1. Sc4GeSe3 in No. 13: DFT (r2SCAN) volume of the unit cell (16 atoms) 331.5 Å³, volume per atom 20.72 Å³